Simulation summary

tetragonal Rh$_{2}$RuTi (space group P4/mmm) by DFT (r2SCAN) -> absolute value of eQV_zz/h at the ruthenium nucleus 4.78 MHz, highest pure quadrupole resonance frequency of ruthenium 1.44 MHz, Rh-site V$_{zz}$ -3.47 ×10²¹ V/m², quadrupole asymmetry parameter for rhodium 0.93
KGaGeSeS3 (space group P1) by DFT (PBEsol) -> low-frequency dielectric constant 8
CeRu4Sb12 (space group Im-3, cubic) by PBE0 -> volume 23 Å^3/atom
BiSbTe2I2 (space group Pm) by HSE06+D3(BJ) -> mixing energy relative to BiTeI and SbTeI in the P3m1 structure -0.779 meV atom⁻¹
rhombohedral CdInSbTe (space group R3m) by r²SCAN+rVV10 -> volume 35 Å^3/atom
rhombohedral CoCrO$_{3}$ (space group R-3) by hybrid DFT (HSE06) -> calculated min. direct gap 3.84 eV
alpha-germanium, substitutional Cd dopant by r²SCAN with HSE06 band edges (remark: further charges may be stable) -> (1-/0) defect level above the top of the valence band 0.19 eV, (1-/0) defect level below the bottom of the conduction band 0.57 eV, (2-/1-) defect level above the top of the valence band 0.39 eV, (2-/1-) defect level below the bottom of the conduction band 0.37 eV [measured: Ge (Fd-3m): defect level above the valence band = 0.06 eV (for Cd, 300 K, acceptor), defect level above the valence band = 0.06 eV (for Cd, double acceptor, first ionization level), defect level above the valence band = 0.16 eV (for Cd, double acceptor, second level)]
pyrite-type ruthenium diselenide (100) grown on tetragonal magnesium silicon arsenide (001) by r²SCAN+rVV10 with HSE06 band edges -> band offset VBM(RuSe$_{2}$) − VBM(MgSiAs$_{2}$) -0.130 eV, band offset CBM(RuSe$_{2}$) − CBM(MgSiAs$_{2}$) -0.660 eV